Simulation summary

Calculations on Y2HfInN (space group P4/mmm) with PBEsol yield a lowest optical phonon frequency at Γ (imaginary shown as negative) of 91.31 cm⁻¹.

With r2SCAN, we obtain for GeSi7C8 (space group Pmm2) a decomposition energy (negative if stable) of 51 meV per atom.

Calculations on ThMn2Ni3 (space group Cmmm) with r2SCAN yield an average volume per atom of 15.2 Å³/atom.

Calculations on SrO3 (space group Aea2) with r2SCAN (remark: signs depend on the cell's orientation) yield a r33^el of 1.84 pm/V, a r51^el of -0.28 pm/V, a r42^el of -0.83 pm/V, a r23^el of -0.76 pm/V and a r13^el of -0.27 pm/V.

With r2SCAN+U, we obtain for BaV(PO4)2 (space group P-1) a m_e* of 4.30 mₑ.

With PBEsol, we obtain for HfNbP2 (space group R3m) an enthalpy of formation of -1.11 eV/atom.

Calculations on BaSb2S4 (space group P2_1/c) (at 300 K) with r2SCAN+rVV10 yield a 50% quantile of the κ_L-weighted phonon frequency distribution of 25 cm⁻¹ and a 90% quantile of the κ_L-weighted phonon frequency distribution of 72 cm⁻¹.

With r2SCAN, we obtain for Nb6CoRu5 (space group C2/m) a ρλ along the worst axis of 18.6 ×10⁻¹⁶ Ω m² and a current spin polarisation P of -9 %.

With BEEF-vdW, we obtain for tetragonal LiLuF4 an enthalpy of formation of -3.83 eV/atom.

Calculations on MoRu2Co (space group P4/mmm) with MS2 yield an enthalpy of formation of 0.02 eV/atom.

Calculations on NiF3 (space group R-3) with r2SCAN+U yield a Curie point temperature of 83 K, a T_MFA of 98 K, a Curie-Weiss temperature θ_CW of 98 K, a total magnon bandwidth W_mag of 38 meV, a spin-wave stiffness of 141 meV Å² and a micromagnetic exchange constant of 1.3 pJ/m.

With r2SCAN+rVV10, we obtain for ZrTi2Se6 (space group P-31m) an average volume per atom of 23.3 Å³/atom.

Calculations on RbScSe4 (space group P4/nbm) with r2SCAN+rVV10 yield an enthalpy of formation of -1.23 eV/atom.

Calculations on a (110)-oriented MnFe2Ge surface (space group F-43m) (6.0 Å film) with LDA yield a workfunction of 4.67 eV.

With r2SCAN, we obtain for Zr3B3N (space group R-3m) a decomposition energy (negative if stable) of 34 meV per atom and a Fermi-level density of states of 0.28 per eV per atom.

Calculations on ZnPbF6 (space group R-3) with HSE06 yield a lowest optical phonon frequency at Γ (imaginary shown as negative) of 89.60 cm⁻¹.